r²SCAN with HSE06 band edges run on cubic Zn3BeSe4 (No. 215) finished: n type limit below conduction band = 0.42 eV